Simulation summary

- Y4BiSeS2 in P2/m: r²SCAN unscreened plasma energy of the conduction electrons 3.25 eV, smallest principal value of unscreened ħω_p 2.58 eV, energy of the lowest plasmon mode 16.53 eV, solar energy absorption of an opaque layer 54 %, VLT (10 nm film) 52 %, hyperbolic bandwidth 0.01 eV
- Cr2 Na3 Te6 Ti1 in C2/m: r²SCAN+rVV10 energy above hull (E_hull) 20 meV per atom, crystal binding energy relative to isolated atoms 3.38 eV atom⁻¹, density ρ 5.20 g/cm^3, formation energy per atom including spin-orbit coupling -0.802 eV atom⁻¹
- Al3 Nb2 Pt1 in Cmmm, +2% biaxial strain in the (001) plane, other dimensions held: r²SCAN (remark: without LO-TO splitting) maximum zone-center phonon frequency (no LO-TO splitting) 328 1/cm
- Al4 Ir1 Pd3 in R3: r²SCAN bulk modulus B0 180 GPa
- Al3 As2 B1 N2 in P3m1, on the lattice of Al3BN2P2: MACE-MPA-0 (machine-learned potential) lowest zone-center optical phonon frequency (negative if imaginary) 69.08 1/cm
- Pd1 Se2 Ti6 in P-62m: SCAN electronic density of states near the Fermi level (within about 0.2 eV) 0.498 states/eV per atom
- Co3 Fe1 Hf2 in R-3m: r²SCAN EFG tensor eigenvalue Vzz for Hf 1.96 ×10²¹ V/m², hafnium electric field gradient (EFG) asymmetry parameter 0.00, Hf quadrupolar coupling magnitude 160 MHz, highest pure quadrupole resonance frequency of hafnium 34.3 MHz, EFG tensor eigenvalue Vzz for Fe -1.34 ×10²¹ V/m², iron electric field gradient (EFG) asymmetry parameter 0.00
- ordered Ga0.6Al0.4 in P-1: r²SCAN Ga–Ga nearest-neighbor distance 2.70 Å, dNN(Ga–Al) 2.77 Å
- Ag1 Cd1 Na1 S2 in P3m1: r²SCAN shifted to the HSE06 gap calculated offset of the absorption onset above the band gap 0.02 eV, lowest photon energy with direct absorption coefficient α_dir ≥ 10 μm⁻¹ 2.90 eV, α_dir(589 nm) 1.5 per μm, photovoltaic efficiency limit of a 0.5 μm film from direct optical transitions 25.6 %
- mullite-type Bi2Al4O9(100)/orthorhombic Bi2SiO5(100), coincidence cell 2: r²SCAN+rVV10 with HSE06 band edges VBM of Bi2Al4O9 relative to Bi2SiO5 0.855 eV, CBM of Bi2Al4O9 relative to Bi2SiO5 0.977 eV
- Mo1 Nb1 Ti1 Zn1 in P4mm, -3% uniaxial strain along [001]: HSE06 lowest zone-center optical phonon frequency (negative if imaginary) 145.1 1/cm
- Ir4 Sc5 Zn1 in P4/mmm: r²SCAN (ρλ)_max (worst transport axis) 26.1 ×10⁻¹⁶ Ω m²
- Ag12 Ga1 Sn3 in P4/mmm: r²SCAN calculated band-gap energy 0.00 eV
- Ca1 Pt2 Zn3 in P6/mmm: r²SCAN shear modulus μ 36.2 GPa, Young's modulus 98.3 GPa, Poisson ratio 0.36, density ρ 9.86 g/cm^3, bulk modulus −V(∂P/∂V) 114 GPa, A^U 0.08
- In1 Rb1 Sr1 Te3 in Cmcm: r²SCAN+rVV10 EFG tensor eigenvalue Vzz for Rb 1.24 ×10²¹ V/m², rubidium electric field gradient (EFG) asymmetry parameter 0.15, Rb quadrupolar coupling magnitude 3.99 MHz, highest pure quadrupole resonance frequency of rubidium 2.00 MHz, EFG tensor eigenvalue Vzz for Sr 2.87 ×10²¹ V/m², strontium electric field gradient (EFG) asymmetry parameter 0.30
- AuGe in P63/mmc: r²SCAN shear modulus μ 19.7 GPa, Young's modulus 55.3 GPa, Poisson ratio 0.41, density ρ 11.4 g/cm^3, bulk modulus −V(∂P/∂V) 98.6 GPa, A^U 1.3